Task: estimate the r2SCAN+rVV10 result for phosphorus(III) bromide (Pnma).
Answer: formation energy relative to the convex hull 0.0 meV per atom, cohesive energy 2.39 eV/atom and D_calc 3.56 g/cc
Experiment gives PBr3 (Pnma) a density of 3.47 g/cm³ (from unit cell).